- Ba2ZnV2O8 (#14): rVV10 conventional cell volume (Z = 4) 803.9 Å³, volume per atom 15.46 Å³
- Ta2V4O9 (#165): DFT (r2SCAN) conventional cell volume (Z = 2) 328.8 Å³
- SrRh6Bi4 (#187): DFT (r2SCAN) conventional cell volume (11 atoms) 219.7 Å³, volume per atom 19.97 Å³
- Cs3CoF6 (#225): DFT (PBE) (remark: not the ground state) conventional cell volume 880.1 Å³, number of formula units Z 4
- Ti3Cu4Sn4 (#121): DFT (r2SCAN) conventional cell volume (Z = 2) 426.1 Å³, volume per atom 19.37 Å³
- Sr3OS2 (P-3m1): SevenNet-0 (machine-learned potential) conventional cell volume (6 atoms) 145.5 Å³
- W4N3 (I4/mmm): AM05 conventional cell volume 152.3 Å³, number of atoms in the cell 14
- Ag2Cu2Al5In3 (#42): PET-OMat-S (machine-learned potential) conventional cell volume 939.8 Å³, number of atoms in the cell 48